Computed values

crystal, space group, functional, formation enthalpy [eV per atom]
MnFe₃Si₄, "R3, rhombohedral", r2SCAN, -0.28